Simulation summary

1. Pd5ZrSc2 (Pbam): r2SCAN meta-GGA states at the Fermi level 0.54 per eV per atom
2. AgScBa2O4 (P4/mmm): TASK mean electron effective mass 1.62 m_e